With r2SCAN, we obtain for ordered Ti$_3$In$_{0.5}$Ga$_{0.5}$ [Pm$\bar{3}$, No. 200] a mean Bader basin volume (Ti) of 14.4 Å³, a mean Bader basin volume (In) of 26.6 Å³ and a mean Bader basin volume (Ga) of 24.2 Å³. Calculations on NbFeAl intermetallic [P$\bar{6}$2m, No. 189] with r2SCAN yield a mean Bader basin volume (Nb) of 15.5 Å³, a mean Bader basin volume (Fe) of 19.0 Å³ and a mean Bader basin volume (Al) of 9.4 Å³.